Computed values

| formula | symmetry | theory | result |
|---|---|---|---|
| Ruddlesden–Popper Mn$_2$Ca$_3$O$_7$ | Cmc2$_1$ | r2SCAN+U | average self-force constant of Ca 130 N/m; average self-force constant of Mn 428 N/m; average self-force constant of O 195 N/m |
| Hg3HfSe2Cl6 | P21/c | r2SCAN+rVV10 | average self-force constant of Hg 108 N/m; average self-force constant of Hf 227 N/m; average self-force constant of Se 154 N/m; average self-force constant of Cl 69 N/m |